{"compound": "cubic RhRuMnV", "space_group": "F4̄3m", "method": "r²SCAN", "optical dielectric constant (real part, 633 nm)": -0.21, "imaginary dielectric function ε2(633 nm)": 46}
{"compound": "tetragonal CuRh₃Ni₄", "space_group": "I4/mmm", "method": "r²SCAN", "optical dielectric constant (real part, 633 nm)": -17, "imaginary dielectric function ε2(633 nm)": 27}
{"compound": "monoclinic RuCaN₃", "space_group": "P2/m", "method": "r²SCAN", "optical dielectric constant (real part, 633 nm)": -3.4, "imaginary dielectric function ε2(633 nm)": 19}
{"compound": "Sc4NiPt2Ag", "space_group": "R-3m", "method": "r²SCAN", "optical dielectric constant (real part, 633 nm)": -3.1, "imaginary dielectric function ε2(633 nm)": 6.9}